Computed values

Q: What does HSE06+D3(BJ) give for ZrVBr6 (space group P-31m)?
A: The total magnetic moment per formula unit is 0.00 μB.

Task: estimate the DFT-HSE06 result for 1T-vanadium(IV) telluride (space group P-3m1) (remark: other calculations of this phase find no net moment).
Answer: total magnetic moment per formula unit 1.57 μB

Task: estimate the r2SCAN+rVV10 result for NaBi3S5 (space group P-1).
Answer: total magnetic moment per formula unit 0.00 μB

Task: estimate the LAK result for CrNiF6 (space group R-3).
Answer: total magnetic moment per formula unit 0.00 μB